| Compound | Space group | Method | B_0 [GPa] |
|---|---|---|---|
| Zr₄TiMoN₆ | No. 38 | PET-OMat-S (machine-learned potential) | 241 |